DFT results

Q: What does r2SCAN meta-GGA give for SrZn2Sn2 in I4/mmm?
A: The plasma frequency is 5.22 eV, the rms Fermi velocity is 9.96 ×10⁵ m/s, the resistivity times mean free path is 19.8 ×10⁻¹⁶ Ω m², the lowest plasma frequency is 2.29 eV, the highest plasma frequency is 6.18 eV and the resistivity times mean free path along best axis is 14.6 ×10⁻¹⁶ Ω m².